First-principles data

SrAsF7 [P-1], (001) surface, top layer F, then F | r²SCAN | isotropic surface stress f (tensile positive): 0.6 N/m
Ga2SrGe [Pnma] | r²SCAN | ε″ (interband, 3 eV): 18 | ε″ (interband, 5 eV): 6.5